Simulation summary

compound & symmetry & system & functional & remark & result \\
\hline
monoclinic K$_3$Rb$_2$CsCl$_6$ & C2/m & - & r2SCAN + spin-orbit coupling & - & spin-orbit-induced spin splitting in the valence band 0.00 meV; VB spin-splitting coefficient α 0.00 eV Å; conduction-band spin splitting Δ$_c$ 0.00 meV; linear spin-splitting coefficient of the conduction band 0.00 eV Å \\
Al4SeS3Cl4 & P1 & - & vdW-DF-cx & - & hole effective mass m$_h$* harmonically averaged over directions 2.076 m_0 \\
Mg2Pd5Au2 & C2/m & - & DFT-r2SCAN & - & imaginary part of the interband dielectric function at 0.5 eV 89; imaginary part of the interband dielectric function at 0.75 eV 50; imaginary part of the interband dielectric function at 1 eV 32; imaginary part of the interband dielectric function at 1.25 eV 26; imaginary part of the interband dielectric function at 1.5 eV 24; imaginary part of the interband dielectric function at 2 eV 17 \\
monoclinic Au$_2$PdSb$_4$ & C2/m & - & DFT-r2SCAN & - & real part of the relative permittivity at 633 nm -16; dielectric loss factor ε″ at 633 nm wavelength 26 \\
trigonal BiMg$_2$SrSb & P3m1 & temperature: 300 K & r2SCAN+rVV10 & - & cutoff frequency for 50% of the phonon heat transport in 100 nm grains 53 cm⁻¹; cutoff frequency for 90% of the phonon heat transport in 100 nm grains 94 cm⁻¹ \\
orthorhombic Ru$_2$Y$_7$Te$_2$ & Imm2 & - & DFT-HSE06 & - & average volume per atom 26.8 Å^3/atom \\
Li3TaO4 & Pnma & - & DFT-r2SCAN & - & magnetization M 0.00 μB per atom \\
tetragonal GaFe$_3$ & I4/mmm & - & DFT-r2SCAN & - & nearest-neighbour Fe–Fe distance 2.53 Å; shortest Fe–Ga bond length 2.53 Å \\
monoclinic PtLa$_2$Ge & P2$_1$/m & - & DFT-r2SCAN & - & real part of the relative permittivity at 633 nm 0.38; dielectric loss factor ε″ at 633 nm wavelength 19 \\
monoclinic Zn$_2$P$_2$S$_6$ & C2/m & point defect $\mathrm{Cl_{S}}$, Wyckoff position 8j (0.25, 0.33, 0.25), chemical potential limit giving the lowest defect formation energy & r2SCAN+rVV10 with HSE06 band edges & - & defect formation energy of the +1 charge state for E$_F$ at the valence band edge -0.41 eV; defect formation energy of the 0 charge state for E$_F$ at the valence band edge 1.46 eV; defect formation energy of the -1 charge state for E$_F$ at the valence band edge 2.92 eV \\
Tm3Pd4Ge4 & Immm & - & DFT-r2SCAN & - & Tm-5d N(E$_F$) per eV per Tm atom 0.62; Pd-4d N(E$_F$) per eV per Pd atom 0.41; Ge-4s N(E$_F$) per eV per Ge atom 0.023; Ge-4p N(E$_F$) per eV per Ge atom 0.53 \\
trigonal TiAlAsO$_6$ & P321 & - & DFT-r2SCAN & - & bulk modulus B 226 GPa \\
orthorhombic ordered Cd$_{0.5}$Zn$_{0.5}$O & Pna2$_1$ & point defect $\mathrm{Pr_{Cd}}$, in the growth limit that most favours this defect & r2SCAN with HSE06 band edges & further charges may be stable & defect formation energy of the +1 charge state for E$_F$ at the valence band edge -1.76 eV \\
In (001) [I4/mmm]/PtS$_2$ (0001) [P$\bar{3}$m1] interface & - & - & r2SCAN+rVV10 & - & shortest distance across the interface 2.82 Å; interfacial dipole -1.09 eV \\
tetragonal Rb$_2$CsHTe & P4/mmm & - & r2SCAN+rVV10 & - & electric field gradient V$_{zz}$ at Te 6.37 ×10²¹ V/m²; (V$_{xx}$ − V$_{yy}$)/V$_{zz}$ at the Te site 0.00 \\
LiGaAl2As2Se2 & P-4m2 & - & DFT-r2SCAN & - & density ρ 3.97 g cm⁻³; signed distance to the hull of all other phases (positive above) 16 meV atom⁻¹; cohesive energy 3.69 eV atom⁻¹ \\